Calculations on a 2D form of BiAsSe<sub>2</sub>Te (two layers, parallel, Te over Se) with PBE+D3(BJ) yield a bilayer binding energy of 0.255 J/m^2.
Calculations on a sheet of ZrS2 (two layers, turned 180°, S over Zr) with PET-MAD-S 1.6+D3(BJ) (machine-learned potential) yield a bilayer binding energy of 0.324 J/m^2.